Simulation summary

crystal; symmetry; case; theory; E(ε) − E(0) [meV/atom]; stress along the uniaxial loading direction (positive for tension) [GPa]
BiSeBr; Pnma; -1.6% uniaxial strain along [100]; DFT-LDA; 0.305; -0.215
cubic antiperovskite Ca₃NSb; -; uniaxial strain ε = +0.8% along [001]; DFT-LDA; 0.536; 1.090